- ScNb₃C₄ (#65): r2SCAN meta-GGA (remark: metallic, and in good metals electrons carry most of the heat) Pugh ratio (K/G) 1.35, longitudinal elastic wave velocity (vl) 9.02 km/s, transverse speed of sound 5.51 km/s, Debye sound velocity vD 6.08 km/s, Debye temperature (ΘD) 804 K, minimum lattice thermal conductivity 2.2 W m⁻¹ K⁻¹
- YZrZn₄ (#47): r2SCAN meta-GGA (remark: metallic, and in good metals electrons carry most of the heat) Pugh ratio (K/G) 1.61, longitudinal elastic wave velocity (vl) 5.02 km/s, transverse speed of sound 2.93 km/s, Debye sound velocity vD 3.25 km/s, Debye temperature (ΘD) 367 K, minimum lattice thermal conductivity 0.87 W m⁻¹ K⁻¹
- Li₂CdGeS₄ (#31): r2SCAN meta-GGA Pugh ratio (K/G) 2.35, longitudinal elastic wave velocity (vl) 4.56 km/s, transverse speed of sound 2.38 km/s, Debye sound velocity vD 2.66 km/s, Debye temperature (ΘD) 286 K, minimum lattice thermal conductivity 0.67 W m⁻¹ K⁻¹
- V₂MnSi₆ (#21): r2SCAN meta-GGA (remark: metallic, and in good metals electrons carry most of the heat) Pugh ratio (K/G) 1.13, longitudinal elastic wave velocity (vl) 8.95 km/s, transverse speed of sound 5.70 km/s, Debye sound velocity vD 6.27 km/s, Debye temperature (ΘD) 813 K, minimum lattice thermal conductivity 2.1 W m⁻¹ K⁻¹
- Ba3Mg7Sn4 (C2/m): r2SCAN meta-GGA (remark: metallic, and in good metals electrons carry most of the heat) Pugh ratio (K/G) 1.38, longitudinal elastic wave velocity (vl) 4.11 km/s, transverse speed of sound 2.49 km/s, Debye sound velocity vD 2.76 km/s, Debye temperature (ΘD) 266 K, minimum lattice thermal conductivity 0.53 W m⁻¹ K⁻¹
- ordered SrGe₀.₅Si₀.₅ (#38): r2SCAN meta-GGA (remark: metallic, and in good metals electrons carry most of the heat) Pugh ratio (K/G) 1.37, longitudinal elastic wave velocity (vl) 4.65 km/s, transverse speed of sound 2.83 km/s, Debye sound velocity vD 3.13 km/s, Debye temperature (ΘD) 306 K, minimum lattice thermal conductivity 0.62 W m⁻¹ K⁻¹
- Zr₃Ti₂Cu₃ (#71): r2SCAN meta-GGA (remark: metallic, and in good metals electrons carry most of the heat) Pugh ratio (K/G) 3.51, longitudinal elastic wave velocity (vl) 4.94 km/s, transverse speed of sound 2.24 km/s, Debye sound velocity vD 2.53 km/s, Debye temperature (ΘD) 291 K, minimum lattice thermal conductivity 0.78 W m⁻¹ K⁻¹
- Sc₂NiPdC (#123): r2SCAN meta-GGA (remark: metallic, and in good metals electrons carry most of the heat) Pugh ratio (K/G) 2.08, longitudinal elastic wave velocity (vl) 6.22 km/s, transverse speed of sound 3.37 km/s, Debye sound velocity vD 3.76 km/s, Debye temperature (ΘD) 454 K, minimum lattice thermal conductivity 1.2 W m⁻¹ K⁻¹